crystal	symmetry	method	unit cell volume [Å³]	number of formula units Z
Pd5Cu12As6	P31m	r²SCAN	326.6	1